Simulation summary

| compound | symmetry | theory | remark | volume of the conventional unit cell [Å³] | number of atoms in the cell |
|---|---|---|---|---|---|
| MnAl | Pm-3m | r²SCAN | doubtful | 27.89 | 2 |